HSE06 gives orthorhombic V4O9(OH) in #39 a unit-cell volume of 783.6 Å³, a number of formula units Z of 4 and a volume per atom of 13.06 Å³.
HSE06 predicts that La2AuCu in Pm has a unit-cell volume of 107.9 Å³, a number of atoms in the cell of 4 and a volume per atom of 26.97 Å³.
r²SCAN predicts that monoclinic ordered GaP0.5As0.5 in #8 has a unit-cell volume (24 atoms) of 514.9 Å³.
r2SCAN+rVV10 gives monoclinic Cd2GaAlSb2Te2 in #6 a unit-cell volume of 251.5 Å³ and a number of formula units Z of 1.
r²SCAN predicts that MnPt4Cu3 in R-3m has a unit-cell volume (hexagonal axes) of 335.0 Å³ and a number of formula units Z of 3.
PBE predicts that rhombohedral ordered In1.5Al0.5O3 in #146 has a unit-cell volume (hexagonal axes, 30 atoms) of 359.1 Å³ and a volume per atom of 11.97 Å³.
r2SCAN+D4 gives RhI3 in C2/m a unit-cell volume of 529.9 Å³, a number of atoms in the cell of 16 and a volume per atom of 33.12 Å³.
LAK predicts that tetragonal ZrIn2Al in #119 has a unit-cell volume of 173.7 Å³, a number of atoms in the cell of 8 and a volume per atom of 21.72 Å³.
PBE gives LiHoS2 in R-3m a unit-cell volume (hexagonal axes, 12 atoms) of 243.1 Å³.
r²SCAN predicts that β-tin nitride has a unit-cell volume of 233.1 Å³ and a number of formula units Z of 2.
LDA gives PdCo2InSb in P3m1 a unit-cell volume of 77.42 Å³ and a number of formula units Z of 1.
r²SCAN predicts that monoclinic LiHo2Pt3 in #12 has a unit-cell volume (12 atoms) of 224.8 Å³.
PBE gives rhombohedral In3ScO6 in #146 a unit-cell volume (hexagonal axes, 30 atoms) of 388.7 Å³.
PBEsol gives Ru3Ge4 in R-3m a unit-cell volume (hexagonal axes, Z = 3) of 333.9 Å³ and a volume per atom of 15.90 Å³.
rVV10 predicts that Pt3TeSe5 in R3 has a unit-cell volume (hexagonal axes, Z = 3) of 610.3 Å³ and a volume per atom of 22.61 Å³.
Stillinger-Weber (force field) gives Cd4Zn3S5Te2 in R3m a unit-cell volume (hexagonal axes, 42 atoms) of 1039 Å³ and a volume per atom of 24.74 Å³.
PBEsol gives BeMg3SeS3 in Cm a unit-cell volume (16 atoms) of 337.7 Å³ and a volume per atom of 21.10 Å³.
r²SCAN gives CsKLiSb in R3m (remark: doubtful: two programs disagree under PBEsol) a unit-cell volume (hexagonal axes) of 501.1 Å³ and a number of formula units Z of 3.
PBEsol gives cubic AlHfIr2 in #225 a unit-cell volume of 247.8 Å³ and a number of formula units Z of 4.
r2SCAN+rVV10 predicts that tetragonal Al4SnGeTe2 in #121 has a unit-cell volume of 451.4 Å³ and a number of formula units Z of 2.
PBE+D3(BJ) predicts that orthorhombic AuAlSe2 in #31 has a unit-cell volume of 186.2 Å³ and a number of formula units Z of 2.
PET-MAD-S 1.6 (machine-learned potential) predicts that CaPt2AlSn in P4/nmm has a unit-cell volume (10 atoms) of 205.5 Å³.
r2SCAN+U predicts that Cs4RbTl3Ni8Cr12O48 in R3 has a unit-cell volume (hexagonal axes) of 3333 Å³ and a number of atoms in the cell of 228.
PBEsol predicts that Li2AuSn in F-43m has a unit-cell volume (Z = 4) of 266.7 Å³.